DFT results

VMn2Ni9 [P4/mmm] | DFT-r2SCAN (remark: metallic, and in good metals electrons carry most of the heat) | K/μ: 1.96 | P-wave velocity V_P: 6.27 km/s | shear sound velocity: 3.46 km/s | average sound velocity: 3.85 km/s | Debye temperature T_D: 514 K | minimum lattice thermal conductivity: 1.5 W/(m K)
AgMg(SeO3)2 [C2/m] | DFT-r2SCAN | K/μ: 2.28 | P-wave velocity V_P: 4.34 km/s | shear sound velocity: 2.28 km/s | average sound velocity: 2.55 km/s | Debye temperature T_D: 311 K | minimum lattice thermal conductivity: 0.83 W/(m K)
Sc3Cu2Ga2 [Immm] | DFT-r2SCAN (remark: metallic, and in good metals electrons carry most of the heat) | K/μ: 1.82 | P-wave velocity V_P: 5.44 km/s | shear sound velocity: 3.06 km/s | average sound velocity: 3.41 km/s | Debye temperature T_D: 389 K | minimum lattice thermal conductivity: 0.95 W/(m K)
C4H10Bi [P2_1/c] | r²SCAN+rVV10 | K/μ: 1.63 | P-wave velocity V_P: 2.44 km/s | shear sound velocity: 1.42 km/s | average sound velocity: 1.57 km/s | Debye temperature T_D: 221 K | minimum lattice thermal conductivity: 0.65 W/(m K)
CsNdZnTe3 [Cmcm] | r²SCAN+rVV10 | K/μ: 1.71 | P-wave velocity V_P: 2.65 km/s | shear sound velocity: 1.52 km/s | average sound velocity: 1.69 km/s | Debye temperature T_D: 151 K | minimum lattice thermal conductivity: 0.29 W/(m K)
Er10Mn13C18 [I-43m] | DFT-r2SCAN (remark: metallic, and in good metals electrons carry most of the heat) | K/μ: 1.47 | P-wave velocity V_P: 5.84 km/s | shear sound velocity: 3.48 km/s | average sound velocity: 3.86 km/s | Debye temperature T_D: 495 K | minimum lattice thermal conductivity: 1.3 W/(m K)
NbVTe4 [P2/m] | r²SCAN+rVV10 (remark: metallic, and in good metals electrons carry most of the heat) | K/μ: 1.65 | P-wave velocity V_P: 2.93 km/s | shear sound velocity: 1.69 km/s | average sound velocity: 1.88 km/s | Debye temperature T_D: 186 K | minimum lattice thermal conductivity: 0.39 W/(m K)
La2Rh3AuGe4 [P-4m2] | DFT-r2SCAN (remark: metallic, and in good metals electrons carry most of the heat) | K/μ: 5.43 | P-wave velocity V_P: 4.18 km/s | shear sound velocity: 1.61 km/s | average sound velocity: 1.82 km/s | Debye temperature T_D: 202 K | minimum lattice thermal conductivity: 0.57 W/(m K)
InIrF6 [C2/m] | r²SCAN+rVV10 | K/μ: 2.35 | P-wave velocity V_P: 3.57 km/s | shear sound velocity: 1.86 km/s | average sound velocity: 2.08 km/s | Debye temperature T_D: 263 K | minimum lattice thermal conductivity: 0.73 W/(m K)
Sr2RhZn3Ge4 [P-4m2] | DFT-r2SCAN (remark: metallic, and in good metals electrons carry most of the heat) | K/μ: 2.49 | P-wave velocity V_P: 4.15 km/s | shear sound velocity: 2.13 km/s | average sound velocity: 2.38 km/s | Debye temperature T_D: 262 K | minimum lattice thermal conductivity: 0.64 W/(m K)
SrCaMgAsP [Cmc2_1] | r²SCAN+rVV10 | K/μ: 1.41 | P-wave velocity V_P: 5.30 km/s | shear sound velocity: 3.19 km/s | average sound velocity: 3.53 km/s | Debye temperature T_D: 358 K | minimum lattice thermal conductivity: 0.75 W/(m K)
Sr3In2Ga2 [C2/m] | DFT-r2SCAN (remark: metallic, and in good metals electrons carry most of the heat) | K/μ: 1.45 | P-wave velocity V_P: 3.79 km/s | shear sound velocity: 2.27 km/s | average sound velocity: 2.51 km/s | Debye temperature T_D: 238 K | minimum lattice thermal conductivity: 0.47 W/(m K)